Q: What does the single-layer tool (HSE06, on r²SCAN+rVV10's structure) give for tetragonal Bi5Cu5O10Pb4Se5Sr (space group #85)?
A: The band gap Eg of an isolated single layer at the HSE06 level is 1.11 eV.